First-principles data

According to AM05, InTl₂ScCl₆ (R3) has a unit cell volume (hexagonal axes, 30 atoms) of 956.1 Å³.

At the r²SCAN+D3(BJ) level, CuSbS (Pnma) shows a unit cell volume of 264.2 Å³ and a number of atoms in the cell of 12.

At the r²SCAN+rVV10 level, ReCl6 (R-3) shows a unit cell volume (hexagonal axes) of 497.7 Å³ and a number of atoms in the cell of 21.

According to DFT (PBE), zircon-type ZrSiO₄ has a unit cell volume of 268.6 Å³, a number of formula units Z of 4 and a volume per atom of 11.19 Å³.

According to r2SCAN meta-GGA, Fe5Si3 (P63/mcm) has a unit cell volume (Z = 2) of 182.7 Å³.

At the DFT (PBE) level, InBAsBi (R3m) shows a unit cell volume (hexagonal axes) of 305.4 Å³ and a number of formula units Z of 3.

At the DFT (PBE) level, Ta₂AsP (Imm2) shows a unit cell volume of 134.2 Å³ and a number of formula units Z of 2.

At the r2SCAN meta-GGA level, IrFe (Pm-3m) shows a unit cell volume of 26.74 Å³, a number of formula units Z of 1 and a volume per atom of 13.37 Å³.